First-principles data

Q: What does DFT-r2SCAN give for Ba3SrPt3 in R-3?
A: The energy above hull (E_hull) is 43 meV per atom, the cohesive energy per atom is 4.35 eV atom⁻¹, the electronic DOS g(EF) is 0.45 per eV per atom, the unenhanced Sommerfeld coefficient γ is 7.35 mJ/(mol K²), the density is 7.56 g/cc and the formation energy with SOC is -0.718 eV atom⁻¹.

Q: What does DFT-r2SCAN give for hexagonal Zr4SiC3 in P63/mmc?
A: The energy above hull (E_hull) is 54 meV per atom, the cohesive energy per atom is 7.23 eV atom⁻¹, the electronic DOS g(EF) is 0.24 per eV per atom, the unenhanced Sommerfeld coefficient γ is 4.56 mJ/(mol K²) and the density is 6.06 g/cc.

Q: What does DFT-r2SCAN give for cubic W2MoCr in Fm-3m?
A: The lowest optical-branch frequency at the BZ center (negative for an imaginary mode) is 167.8 cm-1, the direction-averaged CLTE at 300 K is 4.968 ppm/°C, the mode-averaged Grüneisen parameter at T = 300 K is 1.681, the constant-pressure heat capacity at 300 K is 93.88 J/(mol K) and the entropy at 298.15 K is 114.96 J/(mol K).

Q: What does PET-OMAD-S (machine-learned potential) give for ZrSn2O6 in P-31m?
A: The lowest optical-branch frequency at the BZ center (negative for an imaginary mode) is 97.59 cm-1, the direction-averaged CLTE at 300 K is 4.841 ppm/°C, the mode-averaged Grüneisen parameter at T = 300 K is 1.010, the constant-pressure heat capacity at 300 K is 173.97 J/(mol K) and the entropy at 298.15 K is 166.14 J/(mol K).

Q: What does DFT-r2SCAN give for SrPd2Ge in R-3m?
A: The energy above hull (E_hull) is 45 meV per atom, the cohesive energy per atom is 4.16 eV atom⁻¹, the electronic DOS g(EF) is 0.50 per eV per atom, the unenhanced Sommerfeld coefficient γ is 4.68 mJ/(mol K²) and the density is 7.09 g/cc.

Task: estimate the DFT-r2SCAN result for monoclinic Y6N5 in C2/m.
Answer: energy above hull (E_hull) 10 meV per atom, cohesive energy per atom 6.20 eV atom⁻¹, electronic DOS g(EF) 0.19 per eV per atom, unenhanced Sommerfeld coefficient γ 4.8 mJ/(mol K²) and density 5.61 g/cc

Task: estimate the r2SCAN+rVV10 result for orthorhombic Ag2InSnS4 in Pmn21.
Answer: energy above hull (E_hull) 124 meV per atom, cohesive energy per atom 3.47 eV atom⁻¹, electronic DOS g(EF) 0.19 per eV per atom, unenhanced Sommerfeld coefficient γ 3.60 mJ/(mol K²), density 4.87 g/cc and formation energy with SOC -0.373 eV atom⁻¹

Task: estimate the r2SCAN+rVV10 result for amorphous Ge32Te18Se12S38 (remark: a learned potential made the glass).
Answer: S_vib(300 K) 4.37 k_B per atom and energy of zero-point motion 34.4 meV per atom

Task: estimate the DFT-r2SCAN result for hexagonal Ti5GaGe3 in P63/mcm.
Answer: energy above hull (E_hull) 18 meV per atom, cohesive energy per atom 4.89 eV atom⁻¹, electronic DOS g(EF) 0.60 per eV per atom, unenhanced Sommerfeld coefficient γ 12.78 mJ/(mol K²) and density 6.23 g/cc

Q: What does r2SCAN+U, quasi-harmonic to first order, at constant pressure, with the electrons' part, if any give for orthorhombic Pt2TiO6 in Pbcn?
A: The heat capacity at constant pressure at 300 K (r2SCAN+U) is 161.1 J/(mol K).

Task: estimate the r2SCAN+rVV10, harmonic, at constant volume result for orthorhombic Ba2PdZn in Amm2.
Answer: constant-volume heat capacity at 298 K (r2SCAN, harmonic approximation) 98.4 J/(mol K)

Experiment gives LaAl4 (I4/mmm) a density of 4.08 g/cm³ (tetragonal, X-ray density).
Task: estimate the DFT-r2SCAN result for LaAl4 in I4/mmm.
Answer: energy above hull (E_hull) 5 meV per atom, cohesive energy per atom 4.04 eV atom⁻¹, electronic DOS g(EF) 0.50 per eV per atom, unenhanced Sommerfeld coefficient γ 5.90 mJ/(mol K²) and density 3.86 g/cc

Q: What does DFT-r2SCAN give for monoclinic Sr2AgAl3 in Cm?
A: The energy above hull (E_hull) is 20 meV per atom, the cohesive energy per atom is 3.15 eV atom⁻¹, the electronic DOS g(EF) is 0.63 per eV per atom, the unenhanced Sommerfeld coefficient γ is 8.94 mJ/(mol K²) and the density is 3.99 g/cc.

Q: What does PBEsol+DMFT give for orthorhombic Sc4MoAl3 in Fmmm?
A: The coefficient of the T-linear term in the electronic heat capacity is 7.648 mJ/(mol K²).

Task: estimate the DFT-r2SCAN result for hexagonal Ca2Pd3Ag in P63/mmc.
Answer: energy above hull (E_hull) 11 meV per atom, cohesive energy per atom 3.83 eV atom⁻¹, electronic DOS g(EF) 0.39 per eV per atom, unenhanced Sommerfeld coefficient γ 5.58 mJ/(mol K²) and density 7.21 g/cc

Task: estimate the PBEsol+DMFT at 600 K with a fixed double counting result for monoclinic La5Ir2 in C2/c.
Answer: minimum of the magnetic-ion character at the VBM and at the CBM (DMFT, 0 if gapless or if the gap is set by a wide band) 0.00 % and electronic heat capacity coefficient by DMFT 18.27 mJ/(mol K²)

Task: estimate the DFT-r2SCAN result for monoclinic Na2CuRhO4 in P2/m.
Answer: energy above hull (E_hull) 0.0 meV per atom, cohesive energy per atom 4.11 eV atom⁻¹, electronic DOS g(EF) 0.06 per eV per atom, unenhanced Sommerfeld coefficient γ 1.20 mJ/(mol K²) and density 5.51 g/cc

Q: What does PBEsol+DMFT give for monoclinic Pt3Co4Ni in Pm?
A: The coefficient of the T-linear term in the electronic heat capacity is 149.44 mJ/(mol K²).

Task: estimate the r2SCAN+rVV10, harmonic, at constant volume result for trigonal TmAgTe2 in P3m1 (element: Te).
Answer: constant-volume heat capacity at 298 K (r2SCAN, harmonic approximation) 97.6 J/(mol K)

Task: estimate the DFT-r2SCAN result for orthorhombic Sr2Fe3O3Se2 in Pbam.
Answer: S_vib at 50 K 27 J/(mol K), S_vib at 100 K 97 J/(mol K), S_vib at 200 K 217 J/(mol K), S_vib at 298 K 303 J/(mol K), S_vib at 600 K 467 J/(mol K) and S_vib at 1000 K 592 J/(mol K)

Q: What does r2SCAN+rVV10 give for amorphous 52.5TiO2·25Ta2O5·13.7SiO2·8.8BaO (remark: a learned potential made the glass)?
A: The S_vib(300 K) is 2.26 k_B per atom and the energy of zero-point motion is 75.4 meV per atom.

Q: What does PBEsol+DMFT give for cubic Ba2RhZnSe6 in Fm-3m?
A: The coefficient of the T-linear term in the electronic heat capacity is 42.57 mJ/(mol K²).

Q: What does PET-OMAD-S (machine-learned potential) give for zinc-blende SiGe in F-43m (under an applied pressure of 4.5 GPa)?
A: The direction-averaged CLTE at 300 K is 2.116 ppm/°C, the mode-averaged Grüneisen parameter at T = 300 K is 0.351, the constant-pressure heat capacity at 300 K is 42.54 J/(mol K) and the entropy at 298.15 K is 51.20 J/(mol K).

Q: What does DFT-r2SCAN give for trigonal La9Sn3C2 in P-3m1?
A: The energy above hull (E_hull) is 0.0 meV per atom, the cohesive energy per atom is 4.92 eV atom⁻¹, the electronic DOS g(EF) is 0.76 per eV per atom, the unenhanced Sommerfeld coefficient γ is 25.2 mJ/(mol K²), the density is 6.58 g/cc and the formation energy with SOC is -0.605 eV atom⁻¹.

Q: What does PBEsol+DMFT give for spinel MgTi2O4 ((110) biaxial strain, ε = +1%)?
A: The coefficient of the T-linear term in the electronic heat capacity is 21.469 mJ/(mol K²).

Q: What does r2SCAN, harmonic give for monoclinic LiTa11Si24 in C2 (element: Li)?
A: The upper-to-lower edge frequency ratio of the lowest phonon band gap (r2SCAN, 1 if no gap) is 1.06, the zero-point energy EZP from r2SCAN phonons is 48.2 meV per atom, the DFT (r2SCAN) vibrational entropy at T = 298 K is 835 J/(mol K), the Li phonon band center from r2SCAN is 380 cm-1, the r²SCAN average force constant of lithium is 62 N/m and the one-dimensional root-mean-square displacement of lithium at 0 K from r2SCAN is 0.0833 angstrom.

Task: estimate the DFT-r2SCAN result for SrTiGe2O7 in C2.
Answer: CV at 50 K 31 J/(mol K), CV at 100 K 85 J/(mol K), CV at 200 K 161 J/(mol K), CV at 298 K 202 J/(mol K), CV at 600 K 251 J/(mol K) and CV at 1000 K 265 J/(mol K)

Task: estimate the DFT-r2SCAN result for monoclinic YSc2Hf3N6 in C2/m.
Answer: energy above hull (E_hull) 20 meV per atom, cohesive energy per atom 7.05 eV atom⁻¹, electronic DOS g(EF) 0.22 per eV per atom, unenhanced Sommerfeld coefficient γ 6.2 mJ/(mol K²), density 9.23 g/cc and formation energy with SOC -2.044 eV atom⁻¹

Q: What does r2SCAN+rVV10 give for triclinic bis(thiourea) cadmium thiocyanate (Cd(CH4N2S)2(SCN)2) in P-1?
A: The S_vib at 50 K is 55 J/(mol K), the S_vib at 100 K is 143 J/(mol K), the S_vib at 200 K is 281 J/(mol K), the S_vib at 298 K is 391 J/(mol K), the S_vib at 600 K is 642 J/(mol K) and the S_vib at 1000 K is 867 J/(mol K).

Task: estimate the DFT-r2SCAN result for tetragonal Ag2Au9In in P4/mmm.
Answer: energy above hull (E_hull) 7 meV per atom, cohesive energy per atom 3.33 eV atom⁻¹, electronic DOS g(EF) 0.28 per eV per atom, unenhanced Sommerfeld coefficient γ 7.8 mJ/(mol K²), density 16.4 g/cc and formation energy with SOC -0.079 eV atom⁻¹

Task: estimate the PBEsol+DMFT result for tetragonal MnPd4Al5 in P4/mmm.
Answer: coefficient of the T-linear term in the electronic heat capacity 24.73 mJ/(mol K²)

Task: estimate the DFT-r2SCAN result for triclinic Na2HfSi2O7 in P-1.
Answer: CV at 50 K 35 J/(mol K), CV at 100 K 94 J/(mol K), CV at 200 K 169 J/(mol K), CV at 298 K 211 J/(mol K), CV at 600 K 266 J/(mol K) and CV at 1000 K 286 J/(mol K)